1. CaIn2S4 (Cccm): r2SCAN root-mean-square displacement of Ca along one axis at 298 K 0.134 Å, root-mean-square displacement of In along one axis at 298 K 0.116 Å, root-mean-square displacement of S along one axis at 298 K 0.114 Å
2. orthorhombic Pr2SiO4Te (Pbcm): r2SCAN root-mean-square displacement of Pr along one axis at 298 K 0.076 Å, root-mean-square displacement of Si along one axis at 298 K 0.064 Å, root-mean-square displacement of O along one axis at 298 K 0.080 Å, root-mean-square displacement of Te along one axis at 298 K 0.087 Å
3. tetragonal Ga4Sb3As (I-42m): r2SCAN+rVV10 root-mean-square displacement of Ga along one axis at 298 K 0.103 Å, root-mean-square displacement of Sb along one axis at 298 K 0.095 Å, root-mean-square displacement of As along one axis at 298 K 0.093 Å
4. trigonal CaSnTeO6 (P312): r2SCAN root-mean-square displacement of Ca along one axis at 298 K 0.083 Å, root-mean-square displacement of Sn along one axis at 298 K 0.068 Å, root-mean-square displacement of Te along one axis at 298 K 0.063 Å, root-mean-square displacement of O along one axis at 298 K 0.084 Å
5. MgNi2IrO6 (R3): r2SCAN+U root-mean-square displacement of Mg along one axis at 298 K 0.072 Å, root-mean-square displacement of Ni along one axis at 298 K 0.064 Å, root-mean-square displacement of Ir along one axis at 298 K 0.051 Å, root-mean-square displacement of O along one axis at 298 K 0.071 Å